HSE06 with spin-orbit coupling gives beta-lead(IV) oxide (space group P4₂/mnm, tetragonal) a band gap by HSE06 with spin-orbit coupling of 0.03 eV and an inversion energy by HSE06 (negative if inverted) of 0.17 eV.
HSE06 with spin-orbit coupling predicts that GaCdHgNaPo₄ (space group I-4, tetragonal) has a band gap by HSE06 with spin-orbit coupling of 0.07 eV, an inversion energy by HSE06 (negative if inverted) of -0.56 eV and a topological band gap by HSE06 of 0.07 eV.